We ran r²SCAN on AsPd2PtSr (P4/nmm) and found that its Sr 4d PDOS at EF (states/eV/Sr atom) is 0.14, its Pd 4d PDOS at EF (states/eV/Pd atom) is 0.40, its Pt 5d PDOS at EF (states/eV/Pt atom) is 0.49, its As 4s PDOS at EF (states/eV/As atom) is 0.015 and its As 4p PDOS at EF (states/eV/As atom) is 0.63.
We ran r²SCAN on Ti2Co2Sn (Cmmm) and found that its Ti 3d PDOS at EF (states/eV/Ti atom) is 0.69, its Co 3d PDOS at EF (states/eV/Co atom) is 0.41, its Sn 5s PDOS at EF (states/eV/Sn atom) is 0.054 and its Sn 5p PDOS at EF (states/eV/Sn atom) is 0.32.
When CaIn4Ir (Pmma) is calculated with r²SCAN, the Ca 3d PDOS at EF (states/eV/Ca atom) is 0.17, the Ir 5d PDOS at EF (states/eV/Ir atom) is 0.21, the In 5s PDOS at EF (states/eV/In atom) is 0.025 and the In 5p PDOS at EF (states/eV/In atom) is 0.18.
We ran r²SCAN on Cu2InS4Zn (I-42m) and found that its Cu 3d PDOS at EF (states/eV/Cu atom) is 0.98, its Zn 3d PDOS at EF (states/eV/Zn atom) is 0.031, its In 5s PDOS at EF (states/eV/In atom) is 0.006, its In 5p PDOS at EF (states/eV/In atom) is 0.030 and its S 3p PDOS at EF (states/eV/S atom) is 0.57.
We ran r²SCAN on AuIn2IrLi2Mg2 (P-4m2) and found that its Ir 5d PDOS at EF (states/eV/Ir atom) is 0.67, its Au 5d PDOS at EF (states/eV/Au atom) is 0.069, its In 5s PDOS at EF (states/eV/In atom) is 0.060 and its In 5p PDOS at EF (states/eV/In atom) is 0.64.
We ran r²SCAN on MgYZr (Pmmn) and found that its Y 4d PDOS at EF (states/eV/Y atom) is 0.89 and its Zr 4d PDOS at EF (states/eV/Zr atom) is 0.99.
We ran r2SCAN+rVV10 on BiSb2Te4 (R-3m) and found that its Bi 6s PDOS at EF (states/eV/Bi atom) is 0.003, its Bi 6p PDOS at EF (states/eV/Bi atom) is 0.88, its Sb 5s PDOS at EF (states/eV/Sb atom) is 0.027, its Sb 5p PDOS at EF (states/eV/Sb atom) is 0.64, its Te 5s PDOS at EF (states/eV/Te atom) is 0.055 and its Te 5p PDOS at EF (states/eV/Te atom) is 0.22.
We ran r²SCAN on HfZrInC (R3m) and found that its Hf 5d PDOS at EF (states/eV/Hf atom) is 0.27, its Zr 4d PDOS at EF (states/eV/Zr atom) is 0.39, its In 5s PDOS at EF (states/eV/In atom) is 0.034, its In 5p PDOS at EF (states/eV/In atom) is 0.13 and its C 2p PDOS at EF (states/eV/C atom) is 0.031.
When La3Mg7Rh4 (C2/m) is calculated with r²SCAN, the La 5d PDOS at EF (states/eV/La atom) is 0.75, the La 4f PDOS at EF (states/eV/La atom) is 0.076 and the Rh 4d PDOS at EF (states/eV/Rh atom) is 0.31.
When La2Mg4NiCu (Amm2) is calculated with r²SCAN, the La 5d PDOS at EF (states/eV/La atom) is 0.93, the La 4f PDOS at EF (states/eV/La atom) is 0.074, the Ni 3d PDOS at EF (states/eV/Ni atom) is 0.30 and the Cu 3d PDOS at EF (states/eV/Cu atom) is 0.042.
When GeIn3Na2 (Cm) is calculated with r²SCAN, the In 5s PDOS at EF (states/eV/In atom) is 0.038, the In 5p PDOS at EF (states/eV/In atom) is 0.33, the Ge 4s PDOS at EF (states/eV/Ge atom) is 0.021 and the Ge 4p PDOS at EF (states/eV/Ge atom) is 0.32.
We ran r²SCAN on GaPt9V2 (P4/mmm) and found that its V 3d PDOS at EF (states/eV/V atom) is 0.70, its Pt 5d PDOS at EF (states/eV/Pt atom) is 0.60, its Ga 4s PDOS at EF (states/eV/Ga atom) is 0.013 and its Ga 4p PDOS at EF (states/eV/Ga atom) is 0.079.
When CeCuGe (P63/mmc) is calculated with r²SCAN, the Ce 5d PDOS at EF (states/eV/Ce atom) is 0.34, the Ce 4f PDOS at EF (states/eV/Ce atom) is 0.35, the Cu 3d PDOS at EF (states/eV/Cu atom) is 0.048, the Ge 4s PDOS at EF (states/eV/Ge atom) is 0.003 and the Ge 4p PDOS at EF (states/eV/Ge atom) is 0.090.
We ran r²SCAN on Al2Ga2Y (I4/mmm) and found that its Y 4d PDOS at EF (states/eV/Y atom) is 0.72, its Ga 4s PDOS at EF (states/eV/Ga atom) is 0.088, its Ga 4p PDOS at EF (states/eV/Ga atom) is 0.34 and its Al 3p PDOS at EF (states/eV/Al atom) is 0.14.
When K2SeTe2Tl2 (C2/m) is calculated with r2SCAN+rVV10, the Tl 6s PDOS at EF (states/eV/Tl atom) is 0.021, the Tl 6p PDOS at EF (states/eV/Tl atom) is 0.006, the Te 5s PDOS at EF (states/eV/Te atom) is 0.001, the Te 5p PDOS at EF (states/eV/Te atom) is 0.067 and the Se 4p PDOS at EF (states/eV/Se atom) is 0.004.
When Sc5Sn (Cmmm) is calculated with r²SCAN, the Sc 3d PDOS at EF (states/eV/Sc atom) is 0.81, the Sn 5s PDOS at EF (states/eV/Sn atom) is 0.008 and the Sn 5p PDOS at EF (states/eV/Sn atom) is 0.13.